DFT results

[DFT (r2SCAN)] monoclinic InP3O9 [Cc], at 600 kelvin: third-order anharmonic force in classically sampled thermal configurations as a percent of the harmonic force = 18, percent 4-phonon contribution to τ⁻¹ of heat-carrying phonons = 48, percentage of lattice thermal conductivity from wave-like tunnelling = 59
[r2SCAN+rVV10] YCl3 [C2/m], at 300 K: third-order anharmonic force in classically sampled thermal configurations as a percent of the harmonic force = 22, percent 4-phonon contribution to τ⁻¹ of heat-carrying phonons = 30, percentage of lattice thermal conductivity from wave-like tunnelling = 14
[r2SCAN+rVV10] tetragonal zinc indium gallium telluride ZnInGaTe4 [I-4], at 300 kelvin: third-order anharmonic force in classically sampled thermal configurations as a percent of the harmonic force = 20, percent 4-phonon contribution to τ⁻¹ of heat-carrying phonons = 9, percentage of lattice thermal conductivity from wave-like tunnelling = 1
[DFT (r2SCAN)] orthorhombic ZnCu2SiTe2S2 [Fmm2], at 600 kelvin: third-order anharmonic force in classically sampled thermal configurations as a percent of the harmonic force = 29, percent 4-phonon contribution to τ⁻¹ of heat-carrying phonons = 26, percentage of lattice thermal conductivity from wave-like tunnelling = 6
[r2SCAN+rVV10] 2H-WSe2 [P6_3/mmc], at 600 kelvin: third-order anharmonic force in classically sampled thermal configurations as a percent of the harmonic force = 17, percent 4-phonon contribution to τ⁻¹ of heat-carrying phonons = 5, percentage of lattice thermal conductivity from wave-like tunnelling = 0.00
[DFT (r2SCAN)] T2-Al2MgC2, at 300 kelvin: third-order anharmonic force in classically sampled thermal configurations as a percent of the harmonic force = 13, percent 4-phonon contribution to τ⁻¹ of heat-carrying phonons = 8, percentage of lattice thermal conductivity from wave-like tunnelling = 2
[r2SCAN+rVV10] monoclinic Ga2Cu2Te3Se [C2], at 600 kelvin: third-order anharmonic force in classically sampled thermal configurations as a percent of the harmonic force = 30, percent 4-phonon contribution to τ⁻¹ of heat-carrying phonons = 24, percentage of lattice thermal conductivity from wave-like tunnelling = 3
[r2SCAN+rVV10] rhombohedral magnesium manganese selenide MgMnSe2 [R3m], at 300 kelvin: third-order anharmonic force in classically sampled thermal configurations as a percent of the harmonic force = 23, percent 4-phonon contribution to τ⁻¹ of heat-carrying phonons = 21, percentage of lattice thermal conductivity from wave-like tunnelling = 1
[DFT (r2SCAN)] tetragonal RuZnSbO6 [P4_2nm], at 300 kelvin: third-order anharmonic force in classically sampled thermal configurations as a percent of the harmonic force = 14, percent 4-phonon contribution to τ⁻¹ of heat-carrying phonons = 6, percentage of lattice thermal conductivity from wave-like tunnelling = 3
[DFT (r2SCAN)] CaCuAs [P63/mmc], at 300 K: third-order anharmonic force in classically sampled thermal configurations as a percent of the harmonic force = 20, percent 4-phonon contribution to τ⁻¹ of heat-carrying phonons = 9, percentage of lattice thermal conductivity from wave-like tunnelling = 3
[DFT (r2SCAN)] rhombohedral MgGeF6 [R-3], at 600 kelvin: third-order anharmonic force in classically sampled thermal configurations as a percent of the harmonic force = 22, percent 4-phonon contribution to τ⁻¹ of heat-carrying phonons = 21, percentage of lattice thermal conductivity from wave-like tunnelling = 15
[r2SCAN+rVV10] tetragonal HgCuAgGeSe4 [I-4], at 300 kelvin: third-order anharmonic force in classically sampled thermal configurations as a percent of the harmonic force = 24, percent 4-phonon contribution to τ⁻¹ of heat-carrying phonons = 33, percentage of lattice thermal conductivity from wave-like tunnelling = 19
[DFT (r2SCAN)] Sc4In2O9 [P-3c1], at 300 K: third-order anharmonic force in classically sampled thermal configurations as a percent of the harmonic force = 15, percent 4-phonon contribution to τ⁻¹ of heat-carrying phonons = 3, percentage of lattice thermal conductivity from wave-like tunnelling = 6
[DFT (r2SCAN)] orthorhombic SrGeOS2 [P2_12_12_1], at 600 kelvin: third-order anharmonic force in classically sampled thermal configurations as a percent of the harmonic force = 24, percent 4-phonon contribution to τ⁻¹ of heat-carrying phonons = 16, percentage of lattice thermal conductivity from wave-like tunnelling = 30
[DFT (r2SCAN)] RbK2Zn2F7 [I4/mmm], at 300 K: third-order anharmonic force in classically sampled thermal configurations as a percent of the harmonic force = 25, percent 4-phonon contribution to τ⁻¹ of heat-carrying phonons = 16, percentage of lattice thermal conductivity from wave-like tunnelling = 18
[DFT (r2SCAN)] hexagonal Sc4SbN3 [P6_3/mmc], at 600 kelvin: third-order anharmonic force in classically sampled thermal configurations as a percent of the harmonic force = 18, percent 4-phonon contribution to τ⁻¹ of heat-carrying phonons = 6, percentage of lattice thermal conductivity from wave-like tunnelling = 5